| compound | space group | theory | result |
|---|---|---|---|
| La2Fe2O5S2 | No. 12 | r2SCAN shifted to the HSE06 gap | refractive index at 589 nm (along b) 2.24; refractive index at 589 nm (at 18° from a) 2.29; refractive index at 589 nm (at 13° from c) 2.53 |
| C5H6MnN8 | Fdd2 | r2SCAN+rVV10 shifted to the HSE06 gap | refractive index at 589 nm (along a) 2.18; refractive index at 589 nm (along b) 1.77; refractive index at 589 nm (along c) 1.91 |
| Ba2TeSe | No. 160 | r2SCAN+rVV10 shifted to the HSE06 gap | refractive index at 589 nm (across c) 2.41; refractive index at 589 nm (along c) 2.51 |
| rubidium iodide (RbI3) | No. 62 | r2SCAN+rVV10 shifted to the HSE06 gap | refractive index at 589 nm (along a) 3.21; refractive index at 589 nm (along b) 1.85; refractive index at 589 nm (along c) 2.81 |
| SrCuPS4 | No. 82 | r2SCAN+rVV10 shifted to the HSE06 gap | refractive index at 589 nm (across c) 2.47; refractive index at 589 nm (along c) 2.24 |
| cesium iron titanium oxide (CsFeTi2O6) | No. 15 | r2SCAN+U shifted to the HSE06 gap | refractive index at 589 nm (at 28° from c) 1.91; refractive index at 589 nm (along b) 2.02; refractive index at 589 nm (at 47° from a) 2.02 |
| Sr5AgO6 | C2/m | r2SCAN shifted to the HSE06 gap | refractive index at 589 nm (at 34° from c) 1.93; refractive index at 589 nm (along b) 3.70; refractive index at 589 nm (at 56° from a) 3.74 |
| cesium silver zirconium sulfide (Cs2Ag2ZrS4) | No. 132 | r2SCAN+rVV10 shifted to the HSE06 gap | refractive index at 589 nm (across c) 2.33; refractive index at 589 nm (along c) 2.24 |
| thallium lead lanthanum sulfide (TlPb2LaS4) | No. 10 | r2SCAN+rVV10 shifted to the HSE06 gap | refractive index at 589 nm (nearly perpendicular to the bc plane) 3.49; refractive index at 589 nm (along b) 3.52; refractive index at 589 nm (at 7° from c) 3.60 |
| Cs3H2I3 | No. 2 | r2SCAN+rVV10 shifted to the HSE06 gap | refractive index at 589 nm (at 30° from a) 1.80; refractive index at 589 nm (at 36° from c) 1.81; refractive index at 589 nm (at 49° from b) 1.83 |
| rubidium thallium oxide (Rb3TlO2) | No. 59 | r2SCAN+rVV10 shifted to the HSE06 gap | refractive index at 589 nm (along a) 1.24; refractive index at 589 nm (along b) 2.20; refractive index at 589 nm (along c) 2.10 |
| C13H23N3O3 | P1 | r2SCAN+rVV10 shifted to the HSE06 gap | refractive index at 589 nm (at 18° from a) 1.59; refractive index at 589 nm (at 43° from b) 1.61; refractive index at 589 nm (at 30° from c) 1.64 |
| cesium gold hydride (Cs4AuH3) | No. 47 | r2SCAN+rVV10 shifted to the HSE06 gap | refractive index at 589 nm (along a) 1.97; refractive index at 589 nm (along b) 1.96; refractive index at 589 nm (along c) 1.95 |
| rubidium cerium telluride (Rb2CeTe3) | No. 12 | r2SCAN+rVV10 shifted to the HSE06 gap | refractive index at 589 nm (along b) 2.39; refractive index at 589 nm (at 5° from a) 2.50; refractive index at 589 nm (nearly perpendicular to the ab plane) 2.59 |
| C21H17AsO | No. 4 | r2SCAN+rVV10 shifted to the HSE06 gap | refractive index at 589 nm (at 14° from a) 1.78; refractive index at 589 nm (along b) 1.94; refractive index at 589 nm (at 12° from c) 2.37 |
| CuCoFeF6 | P42nm | r2SCAN+U shifted to the HSE06 gap | refractive index at 589 nm (across c) 1.10; refractive index at 589 nm (along c) 0.76 |
| Na2PbHfTe4 | P2/m | r2SCAN shifted to the HSE06 gap + SOC | refractive index at 589 nm (nearly perpendicular to the ab plane) 3.30; refractive index at 589 nm (along b) 3.90; refractive index at 589 nm (at 5° from a) 5.54 |
| CaCd2Br6 | C2/m | r2SCAN+rVV10 shifted to the HSE06 gap | refractive index at 589 nm (at 34° from c) 1.94; refractive index at 589 nm (at 45° from a) 1.97; refractive index at 589 nm (along b) 1.98 |
| C5H18N2O21Se6V3 | No. 1 | r2SCAN+U+rVV10 shifted to the HSE06 gap | refractive index at 589 nm (at 47° from a) 1.77; refractive index at 589 nm (at 44° from b) 1.82; refractive index at 589 nm (at 45° from c) 1.84 |
| C12H24CoN18O10 | No. 2 | r2SCAN+rVV10 shifted to the HSE06 gap | refractive index at 589 nm (at 17° from b) 1.44; refractive index at 589 nm (at 50° from a) 1.74; refractive index at 589 nm (at 35° from c) 1.95 |
| Bi3TiSbO9 | No. 4 | r2SCAN shifted to the HSE06 gap | refractive index at 589 nm (at 8° from c) 2.33; refractive index at 589 nm (along b) 2.34; refractive index at 589 nm (nearly perpendicular to the bc plane) 2.37 |
| lanthanum gold fluoride (LaAu3F12) | No. 167 | r2SCAN shifted to the HSE06 gap | refractive index at 589 nm (across c) 1.71; refractive index at 589 nm (along c) 1.55 |
| sodium iron chromium oxide (NaFeCr2O8) | No. 12 | r2SCAN+U shifted to the HSE06 gap | refractive index at 589 nm (at 40° from c) 2.26; refractive index at 589 nm (at 40° from a) 2.30; refractive index at 589 nm (along b) 2.36 |
| KHgI3·H2O | No. 33 | r2SCAN+rVV10 shifted to the HSE06 gap | refractive index at 589 nm (along a) 2.10; refractive index at 589 nm (along b) 2.24; refractive index at 589 nm (along c) 2.17 |